Simulation summary

rock salt tin(II) selenide; SevenNet-l3i5 (machine-learned potential); unit cell volume: 222.7 Å³; number of atoms in the cell: 8; volume per atom: 27.83 Å³
Y4SeS3 [Pm-3m]; PET-OMAD-S (machine-learned potential); unit cell volume: 168.2 Å³; number of atoms in the cell: 8
Ni5AgSe [P4/mmm, tetragonal]; PBEsol; unit cell volume: 87.16 Å³; number of formula units Z: 1
MgGa2GeN4 [I-4]; PBEsol; unit cell volume (16 atoms): 184.6 Å³
TlIn2WF8 [C2/m, monoclinic]; r2SCAN+U; unit cell volume: 432.0 Å³; number of formula units Z: 2
KNa2CuO2 [I4/mmm, tetragonal]; PBEsol; unit cell volume (Z = 2): 194.4 Å³; volume per atom: 16.20 Å³
NaFeO6I [P312, trigonal]; r²SCAN; unit cell volume: 111.0 Å³; number of atoms in the cell: 9
ScNbP2 [P4/mmm, tetragonal]; OFR2; unit cell volume (4 atoms): 67.77 Å³